Simulation summary

Compound & Symmetry & Theory & Remark & Result \\
\hline
Hg3Zn2Al & Cmmm & DFT (PBEsol) & without LO-TO splitting & ω$_{max}$(Γ) 175 cm⁻¹ \\
FrKNaAs & P-3m1 & PET-MAD-S 1.6 (machine-learned potential) & doubtful: it relaxed to a cell whose proportions differ from the given one's by over 8% & average volume per atom 45 Å³ per atom \\
RuMgF$_{6}$ & R$\bar{3}$ & r2SCAN meta-GGA & - & energy above the ground-state hull 0.0 meV per atom; cohesion energy 4.34 eV atom⁻¹; crystal density 3.97 g cm⁻³ \\
C$_{16}$H$_{20}$MnN$_{2}$O$_{18}$ & P$\bar{1}$ & r2SCAN+U+rVV10 & - & hole effective mass along c 8.4 mₑ \\
MgBi$_{2}$O$_{4}$ & C2/m & r2SCAN meta-GGA & - & theoretical minimum direct energy gap 3.04 eV \\
FeAgCa$_{2}$O$_{3}$Se & P4/nmm & r2SCAN meta-GGA & - & splitting between the top valence band and the next same-spin band 0.00 eV \\
MnYbSi$_{2}$O$_{7}$ & C2 & r2SCAN+U & - & shortest Si–O bond length 1.62 Å; shortest Mn–O bond length 1.91 Å; shortest Yb–O bond length 2.18 Å \\
Ba2LaFe2O7 & I4/mmm & r2SCAN+U & - & stiffness coefficient c$_{11}$ 222 GPa; stiffness coefficient c$_{12}$ 99.4 GPa; stiffness coefficient c$_{13}$ 84.8 GPa; stiffness coefficient c$_{33}$ 206 GPa; stiffness coefficient c$_{44}$ 55.0 GPa; stiffness coefficient c$_{66}$ 92.9 GPa \\